DFT results

DFT-r2SCAN run on ZrTaGe2 [P4/mmm] finished: ΔEf = -0.38 eV per atom